## CePt (Cmcm, no. 63)
GGA-PBE results
unit cell volume: 189.5 Å³
number of atoms in the cell: 8

## CaYZn4 (Immm, no. 71)
r²SCAN results
unit-cell volume: 246.5 Å³
number of formula units Z: 2

## LaV2CP2 (P4/mmm, no. 123)
r²SCAN results
cell volume V: 88.62 Å³
number of formula units Z: 1

## BaCaCO3F2 (P6_3/mmc, no. 194)
r²SCAN results
unit cell volume (16 atoms): 215.0 Å³

## LiNbOCl4 (C2, no. 5)
r2SCAN+rVV10 results
unit cell volume (14 atoms): 294.8 Å³
volume per atom: 21.06 Å³

## Mg3ZnAg2 (P4/mmm)
GGA-PBEsol results
unit cell volume (6 atoms): 105.2 Å³

## Li6Sc3Si5 (Immm, no. 71)
GGA-PBE results
unit cell volume: 451.1 Å³
number of atoms in the cell: 28

## Sc3InO6 (Ia-3)
r²SCAN results
conventional cell volume: 976.8 Å³
number of atoms in the cell: 80

## Co3(AsO4)2·8H2O (C2/m)
r2SCAN+U+rVV10 results
cell volume V (74 atoms): 608.3 Å³
volume per atom: 8.220 Å³

## Cu2InAlSe4 (I-4)
GGA-PBEsol results
volume of the unit cell: 361.8 Å³
number of atoms in the cell: 16
volume per atom: 22.61 Å³

## FeCoB2 (P2_1/m, no. 11)
r²SCAN results
cell volume V: 62.56 Å³
number of formula units Z: 2
volume per atom: 7.820 Å³

## Cs10Pd3Pt2 (Immm, no. 71)
GGA-PBE results
conventional cell volume: 1483 Å³
number of atoms in the cell: 30

## Cs2Hg3Sn2 (I2_13, no. 199)
GGA-PBE results
cell volume (Z = 4): 1273 Å³

## Sn2F3Cl (Cmcm)
r2SCAN+SOC results
unit cell volume: 505.2 Å³
number of formula units Z: 4
volume per atom: 21.05 Å³

## Ba2AuZn3 (Fmmm, no. 69)
r²SCAN results
volume of the unit cell (Z = 8): 1345 Å³

## anatase HfO2 (I4_1/amd, no. 141)
GGA-PBE results
remark: doubtful
unit-cell volume: 169.7 Å³
number of formula units Z: 4
volume per atom: 14.14 Å³

## TlSr2ScV2O10 (P-1, no. 2)
B3LYP results
unit cell volume (Z = 1): 239.0 Å³

## Ca2CuAl2 (Immm, no. 71)
r²SCAN results
conventional cell volume (Z = 2): 229.9 Å³

## La2Pt4InSn3 (P-4m2, no. 115)
GGA-PBEsol results
unit-cell volume (Z = 1): 222.3 Å³
volume per atom: 22.23 Å³

## RuIr (Pmma, no. 51)
BEEF-vdW results
cell volume V (Z = 2): 57.02 Å³
volume per atom: 14.26 Å³

## Al3N2As (P3m1)
TPSS results
conventional cell volume (6 atoms): 82.41 Å³

## AuBrF2 (Pnna)
r2SCAN+rVV10 results
cell volume (16 atoms): 298.1 Å³

## LiAlTi2O6 (P4/mmm, no. 123)
SevenNet-0 (machine-learned potential) results
volume of the unit cell: 111.6 Å³
number of atoms in the cell: 10

## V4W3Mo4 (I4/mmm)
r²SCAN results
volume of the unit cell (Z = 2): 325.6 Å³

## AlGa2N2P (P3m1, no. 156)
MACE-MPA-0 (machine-learned potential) results
cell volume: 83.37 Å³
number of formula units Z: 1

## Sc4P3Se (Pm-3m, no. 221)
HSEsol results
conventional cell volume (8 atoms): 147.8 Å³
volume per atom: 18.47 Å³

## YMnSiO5 (C2/c, no. 15)
r²SCAN results
unit-cell volume: 361.6 Å³
number of formula units Z: 4

## Ca4SnAs7 (Cm)
SevenNet-l3i5 (machine-learned potential) results
unit-cell volume: 583.2 Å³
number of atoms in the cell: 24
volume per atom: 24.30 Å³

## MnCrVSe4 (Cm, no. 8)
r²SCAN results
unit cell volume (Z = 2): 283.6 Å³

## MgZn3SSeTe2 (Pm, no. 6)
PET-OMat-S (machine-learned potential) results
conventional cell volume: 211.9 Å³
number of formula units Z: 1

## LiSrAs (Pnma, no. 62)
r²SCAN results
volume of the unit cell (Z = 4): 278.5 Å³

## Pb5SnS6 (C2/m, no. 12)
PET-OMat-S (machine-learned potential) results
conventional cell volume (Z = 2): 640.7 Å³